Q: What does DFT (r2SCAN) give for PbMoO<sub>4</sub> (P2<sub>1</sub>3, cubic)?
A: The total spin moment is 0.00 μB/formula unit.